Simulation summary

Compound, Theory, Remark, ε_s
amorphous zirconium lutetium lanthanum hafnium oxide (Zr0.64Lu0.18La0.13Hf0.05O1.845), r2SCAN, a learned potential made the glass, 21.617
amorphous hafnium zirconium magnesium lanthanum oxide (Hf0.47Zr0.27Mg0.16La0.1O1.79), r2SCAN, a learned potential made the glass, 19.856
"a-ZrSiYON (19.8 at.% Zr, 14 at.% Si, 5.1 at.% Y, 33 at.% O and 28.1 at.% N)", r2SCAN, a learned potential made the glass, 20.910
amorphous silicon phosphorus oxide (Si0.71P0.29O2.145), r2SCAN, a learned potential made the glass, 4.251
amorphous Al57Zr22Hf21 oxynitride with 29% N, r2SCAN, a learned potential made the glass, 16.7
amorphous indium magnesium oxide (In0.7Mg0.3O1.35), r2SCAN, a learned potential made the glass, 14.3
amorphous Zr46Hf37Al17 oxide, r2SCAN, a learned potential made the glass, 19.633
amorphous aluminum titanium hafnium oxide (Al0.51Ti0.36Hf0.13O1.745), r2SCAN, a learned potential made the glass, 14.497
amorphous tin aluminum gallium oxide (Sn0.75Al0.17Ga0.08O1.875), r2SCAN, a learned potential made the glass, 13.975
"a-SiBMgON (32.5 at.% Si, 5.3 at.% B, 3.3 at.% Mg, 24.1 at.% O and 34.7 at.% N)", r2SCAN, a learned potential made the glass, 6.569
"a-AlBON (22.6 at.% Al, 18.5 at.% B, 52.9 at.% O and 5.9 at.% N)", r2SCAN, a learned potential made the glass, 6.119
a-SiN0.786 (density 2.637 g/cm³), r2SCAN, a learned potential made the glass, 10.506